Calculated properties

| Formula | Symmetry | Theory | Result |
|---|---|---|---|
| AsOF | Cc | r²SCAN+rVV10 | electron mass (at 10° from a) 0.50 m_e; electron mass (along b) 1.1 m_e; electron mass (at 10° from the normal to the ab plane) 3.1 m_e |
| TlMgMnCl6 | P-3 | r²SCAN+U+rVV10 | electron mass (in the ab plane) 1.5 m_e; electron mass (along c) 1.4 m_e |
| SrMnSi₄O₁₀ | P4/ncc, No. 130 | r²SCAN+U | electron mass (in the ab plane) 0.73 m_e; electron mass (along c) 0.63 m_e |
| Cs₄La₃CeS₈ | R3̄m, No. 166 | r²SCAN+rVV10 | electron mass (in the ab plane) 0.64 m_e; electron mass (along c) 0.66 m_e |
| Cd2RhF8 | C2/m | r²SCAN | electron mass (at 9° from c) 8.6 m_e; electron mass (at 9° from the normal to the bc plane) 11 m_e; electron mass (along b) 17 m_e |
| LaScTcO₆ | C2, No. 5 | r²SCAN | electron mass (at 7° from the normal to the ab plane) 3.9 m_e; electron mass (at 7° from a) 5.9 m_e; electron mass (along b) 14 m_e |
| Cs2Sc2US6 | C2/m | r²SCAN+rVV10 | electron mass (along b) 2.3 m_e; electron mass (along a) 2.7 m_e |
| CsGaHP₃O₁₀ | P2/c, No. 13 | r²SCAN | electron mass (at 6° from [10−1]) 0.50 m_e; electron mass (along b) 0.51 m_e; electron mass (at 21° from the normal to the bc plane) 0.57 m_e |
| Cs2Np3O8(SeO3)2 | P-1 | r²SCAN | electron mass (at 7° from [011]) 5.8 m_e; electron mass (at 8° from the normal to the bc plane) 11 m_e |
| Tl₂RhF₆ | P3̄m1, No. 164 | r²SCAN | electron mass (in the ab plane) 39 m_e |
| CaEu(CN₂)Br₂ | Cm, No. 8 | r²SCAN | electron mass (along b) 1.1 m_e; electron mass (at 6° from [10−1]) 1.9 m_e; electron mass (at 9° from [101]) 2.3 m_e |
| Ba₃Sr₂Ca₄Mg₃Si₆O₂₄ | P3, No. 143 | r²SCAN | electron mass (in the ab plane) 0.41 m_e; electron mass (along c) 0.52 m_e |
| C34H22N6O14Zn4 | P-1 | r²SCAN+rVV10 | electron mass (along a) 3.2 m_e |
| Cs4CrS4 | P42/nmc | r²SCAN+rVV10 | electron mass (in the ab plane) 4.5 m_e; electron mass (along c) 12 m_e |
| Th2S5 | Pbcn | r²SCAN | electron mass (along c) 0.43 m_e; electron mass (along a) 0.43 m_e; electron mass (along b) 7.2 m_e |
| KSr₂BiF₈ | I4/mmm, No. 139 | r²SCAN | electron mass (in the ab plane) 1.6 m_e; electron mass (along c) 9.2 m_e |